DFT results

- c-indium sesquioxide, W–Ga complex (W_{In}–Ga_{In}): DFT-r2SCAN lowest energy found relative to the nearest pair (charge +3, 5.08 Å apart) 0.32 eV, lowest energy found relative to the nearest pair (charge +3, 5.13 Å apart) 0.32 eV
- monoclinic HfO2 in P21/c, Lu on Hf's site next to Lu on Hf's site: DFT-r2SCAN lowest energy found relative to the nearest pair (charge -2, 4.54 Å apart) -0.06 eV